Q: What does optB88-vdW give for AuK2Cs3Sb2 [#166] (+2.4% biaxial strain in the (0001) plane, other dimensions held)?
A: The total energy per atom referenced to zero strain is 6.076 meV per atom and the mean in-plane stress σ∥ (positive = tensile) is 0.911 GPa.

Q: What does EAM (force field) give for Fe2Co5Ni [I4/mmm] (-2% uniaxial strain along [001])?
A: The total energy per atom referenced to zero strain is 0.578 meV per atom and the stress along the uniaxial loading direction (positive for tension) is -0.824 GPa.

Task: estimate the PET-OMat-S (machine-learned potential) result for BaPd2S4 [P21/m] (+1.6% biaxial strain in the (001) plane, other dimensions held).
Answer: total energy per atom referenced to zero strain 4.205 meV per atom and mean in-plane stress σ∥ (positive = tensile) 1.744 GPa

Q: What does r2SCAN+rVV10 give for Ge2SeTe [R3m] (+3% biaxial strain in the (0001) plane)?
A: The total energy per atom referenced to zero strain is 12.17 meV per atom and the mean in-plane stress σ∥ (positive = tensile) is 2.407 GPa.

Q: What does PBEsol give for SiO2 [#180] (+1.6% uniaxial strain along [0001], other dimensions held)?
A: The total energy per atom referenced to zero strain is 2.136 meV per atom and the stress along the uniaxial loading direction (positive for tension) is 3.099 GPa.

Q: What does CHGNet 0.3.0 (machine-learned potential) give for InZnPO [#26] (-0.75% uniaxial strain along [100]) (remark: doubtful: it relaxed to a cell whose proportions differ from the given one's by over 8%)?
A: The total energy per atom referenced to zero strain is 0.143 meV per atom and the stress along the uniaxial loading direction (positive for tension) is -0.248 GPa.

Q: What does PET-MAD-S 1.6 (machine-learned potential) give for WAs2 [C2/m] (+2.4% biaxial strain in the (100) plane)?
A: The total energy per atom referenced to zero strain is 14.16 meV per atom and the mean in-plane stress σ∥ (positive = tensile) is 5.530 GPa.

Task: estimate the r2SCAN result for Al2InScN4 [#166] (-1.2% biaxial strain in the (0001) plane).
Answer: total energy per atom referenced to zero strain 5.516 meV per atom and mean in-plane stress σ∥ (positive = tensile) -7.107 GPa

Task: estimate the MACE-MPA-0 (machine-learned potential) result for ordered Sr0.2Ca0.8O [#12] (+1.6% biaxial strain in the (001) plane, other dimensions held).
Answer: total energy per atom referenced to zero strain 5.678 meV per atom and mean in-plane stress σ∥ (positive = tensile) 3.657 GPa

Task: estimate the LDA result for TiHfN2S [#107] (+1% biaxial strain in the (001) plane, other dimensions held).
Answer: total energy per atom referenced to zero strain 3.206 meV per atom and mean in-plane stress σ∥ (positive = tensile) 2.935 GPa

Task: estimate the r2SCAN result for ThCs2Br5I [#107] (+1.6% uniaxial strain along [100]).
Answer: total energy per atom referenced to zero strain 0.417 meV per atom and stress along the uniaxial loading direction (positive for tension) 0.189 GPa

Task: estimate the PBEsol result for AgCa2LiBr6 [#146] (+4.5% uniaxial strain along [1-100], other dimensions held).
Answer: total energy per atom referenced to zero strain 6.447 meV per atom and stress along the uniaxial loading direction (positive for tension) 1.595 GPa

Task: estimate the PBEsol result for ordered Sn0.2Ge0.8Se [#71] (+1% uniaxial strain along [001]).
Answer: total energy per atom referenced to zero strain 0.561 meV per atom and stress along the uniaxial loading direction (positive for tension) 0.847 GPa

Q: What does r2SCAN give for GaKSe2 [#15] (+2.4% biaxial strain in the (001) plane, other dimensions held)?
A: The total energy per atom referenced to zero strain is 3.041 meV per atom and the mean in-plane stress σ∥ (positive = tensile) is 0.624 GPa.

Q: What does PET-MAD-S 1.6 (machine-learned potential) give for Sc2InS [R-3m] (+3% uniaxial strain along [1-100], other dimensions held)?
A: The total energy per atom referenced to zero strain is 6.886 meV per atom and the stress along the uniaxial loading direction (positive for tension) is 3.387 GPa.

Q: What does rVV10 give for Ti2HfS6 [#162] (-0.5% biaxial strain in the (0001) plane)?
A: The total energy per atom referenced to zero strain is 0.539 meV per atom and the mean in-plane stress σ∥ (positive = tensile) is -0.843 GPa.

Task: estimate the PET-OMat-S+D3(BJ) (machine-learned potential) result for ZnHgMg2S4 [#121] (+1.5% shear strain between [100] and [001]).
Answer: total energy per atom referenced to zero strain 0.435 meV per atom and shearing stress (τ) 0.421 GPa

Q: What does PBEsol give for Si [C2/m] (+1.5% biaxial strain in the (001) plane)?
A: The total energy per atom referenced to zero strain is 4.489 meV per atom and the mean in-plane stress σ∥ (positive = tensile) is 2.270 GPa.

Task: estimate the HSE06 result for Al2Ag2Mg [#12] (+1.2% biaxial strain in the (001) plane) (remark: doubtful).
Answer: total energy per atom referenced to zero strain 2.070 meV per atom

Task: estimate the r2SCAN+D3(BJ) result for AuAgS [#11] (-2% biaxial strain in the (100) plane).
Answer: total energy per atom referenced to zero strain 4.132 meV per atom and mean in-plane stress σ∥ (positive = tensile) -1.564 GPa

Task: estimate the GFN1-xTB (tight binding) result for Al3GaPAs3 [#38] (-1.5% biaxial strain in the (001) plane).
Answer: total energy per atom referenced to zero strain 2.798 meV per atom and mean in-plane stress σ∥ (positive = tensile) -1.396 GPa

Q: What does PET-OMat-S (machine-learned potential) give for Ag2CaBaAs2 [#164] (+1.5% uniaxial strain along [11-20])?
A: The total energy per atom referenced to zero strain is 1.493 meV per atom and the stress along the uniaxial loading direction (positive for tension) is 1.255 GPa.

Task: estimate the SevenNet-0 (machine-learned potential) result for Al6AuCuLa6Si4 [#189] (+1.5% biaxial strain in the (0001) plane).
Answer: total energy per atom referenced to zero strain 1.709 meV per atom and mean in-plane stress σ∥ (positive = tensile) 0.828 GPa

Q: What does PBEsol give for wolframite-type TaScO4 (-1% uniaxial strain along [010])?
A: The total energy per atom referenced to zero strain is 0.599 meV per atom and the stress along the uniaxial loading direction (positive for tension) is -1.660 GPa.

Q: What does HSE06 give for Au4Ti [#87] (+2% biaxial strain in the (001) plane, other dimensions held)?
A: The total energy per atom referenced to zero strain is 12.76 meV per atom and the mean in-plane stress σ∥ (positive = tensile) is 5.769 GPa.

Q: What does PBEsol give for Fe6GaGe [P4/mmm] (+3% biaxial strain in the (001) plane)?
A: The total energy per atom referenced to zero strain is 9.376 meV per atom and the mean in-plane stress σ∥ (positive = tensile) is 3.311 GPa.

Q: What does PET-OMat-S (machine-learned potential) give for Sn2AgYS4 [#10] (+2% uniaxial strain along [001])?
A: The total energy per atom referenced to zero strain is 2.225 meV per atom and the stress along the uniaxial loading direction (positive for tension) is 1.522 GPa.

Q: What does PBEsol give for ordered HgSe0.8Te0.2 [#160] (+1.2% uniaxial strain along [0001])?
A: The total energy per atom referenced to zero strain is 0.758 meV per atom and the stress along the uniaxial loading direction (positive for tension) is 0.680 GPa.

Q: What does LDA give for CdAg2GeSe2Te2 [#5] (+1% uniaxial strain along [010])?
A: The total energy per atom referenced to zero strain is 0.226 meV per atom and the stress along the uniaxial loading direction (positive for tension) is 0.250 GPa.

Task: estimate the MACE-MPA-0+D3(BJ) (machine-learned potential) result for ZnCa4O5 [#79] (+3.6% shear strain between [001] and [110]).
Answer: total energy per atom referenced to zero strain 3.662 meV per atom and shearing stress (τ) 2.523 GPa

Task: estimate the PET-OMat-S (machine-learned potential) result for Ru3CoCu6Al2 [Cm] (+4.5% uniaxial strain along [010], other dimensions held).
Answer: total energy per atom referenced to zero strain 18.84 meV per atom and stress along the uniaxial loading direction (positive for tension) 10.11 GPa

Task: estimate the r2SCAN result for AuNaCaGeS4 [#5] (-4.5% biaxial strain in the (010) plane, other dimensions held) (remark: doubtful: two programs disagree under PBEsol).
Answer: total energy per atom referenced to zero strain 34.05 meV per atom